RbErS2(0001)/PbClF(001) interface
functional: r²SCAN+rVV10
work of separation (WoS): 0.184 J/m2
shortest distance across the interface: 3.46 Å
interfacial dipole shift: -1.95 eV

Ca2ZnN2(001)/Ag3PSe4(110) interface
functional: r²SCAN+rVV10
work of separation (WoS): 0.73 J/m2
shortest distance across the interface: 2.12 Å
interfacial dipole shift: -2.71 eV